Computed values

Formula; Space group; Method; Result
orthorhombic Ti3CoRu2Si3; Amm2; SG4; "volume of the conventional unit cell 243.3 Å³; number of formula units Z 2"
C1b NiMnSb; -; DFT-PBEsol; volume of the conventional unit cell (12 atoms) 197.1 Å³
tetragonal Mn2Pt4ZnGa; P4/mmm; DFT (r2SCAN); volume of the unit cell (8 atoms) 116.6 Å³
rhombohedral GdCoH6; R-3m; DFT (r2SCAN); "volume of the unit cell (hexagonal axes) 180.7 Å³; number of atoms in the cell 24"
C7H11N3O3; P-1; r2SCAN+rVV10; "unit cell volume 417.6 Å³; number of formula units Z 2"
rhombohedral carbon dioxide; R-3m; MACE-MPA-0+D3(BJ) (machine-learned potential); "cell volume V (hexagonal axes, Z = 3) 161.2 Å³; volume per atom 17.91 Å³"
tetragonal Ca2LaTl; P4/mmm; DFT (r2SCAN); "unit cell volume 132.3 Å³; number of atoms in the cell 4"
cubic Gd3Sb5O12; I-43m; DFT (r2SCAN); "volume of the unit cell 1290 Å³; number of atoms in the cell 80"
rhombohedral InAlAsSb; R3m; DFT-PBE; "conventional cell volume (hexagonal axes) 356.6 Å³; number of atoms in the cell 12"
orthorhombic W8Al3Ga; Immm; PET-MAD-S 1.6 (machine-learned potential); "unit-cell volume 371.8 Å³; number of formula units Z 2"
triclinic HfZr3O8; P-1; DFT (r2SCAN); "unit cell volume 281.3 Å³; number of formula units Z 2; volume per atom 11.72 Å³"
tetragonal Fe2Pt9Zn; P4/mmm; DFT (r2SCAN); volume of the conventional unit cell (12 atoms) 176.2 Å³
tetragonal K2Ce(PO4)2; I4_1/amd; DFT (r2SCAN); "conventional cell volume 834.1 Å³; number of atoms in the cell 52"
BN; Fmm2; r2SCAN+rVV10; "cell volume V 71.30 Å³; number of formula units Z 4; volume per atom 8.913 Å³"
orthorhombic germyl chloride; Cmc2_1; rev-vdW-DF2; conventional cell volume (20 atoms) 318.4 Å³
tetragonal Hf4CO; I4_1md; SevenNet-0 (machine-learned potential); conventional cell volume (24 atoms) 381.3 Å³
trigonal InAl3N4; P3m1; PET-OMat-S (machine-learned potential); "volume of the unit cell 95.17 Å³; number of formula units Z 1; volume per atom 11.90 Å³"
monoclinic Na3Be2(N3)N2; P2_1; DFT (r2SCAN); "cell volume (20 atoms) 261.2 Å³; volume per atom 13.06 Å³"
monoclinic Sc3Ag2Si4; C2/m; DFT-PBEsol; "unit-cell volume 307.7 Å³; number of formula units Z 2"
Ruddlesden-Popper dibarium stannate; -; DFT (r2SCAN); "unit cell volume 230.6 Å³; number of formula units Z 2"
trigonal PtPdTe3S; P3m1; HSE06+D3(BJ); "volume of the conventional unit cell 126.2 Å³; number of atoms in the cell 6; volume per atom 21.04 Å³"
orthorhombic InAl3AsBi3; Amm2; BEEF-vdW; "volume of the unit cell (Z = 2) 526.6 Å³; volume per atom 32.91 Å³"
La4Al2O; I4/mmm; DFT (LDA); "unit cell volume 379.2 Å³; number of atoms in the cell 14"
CaInAlS4; I-4; DFT (r2SCAN); cell volume V (Z = 2) 334.0 Å³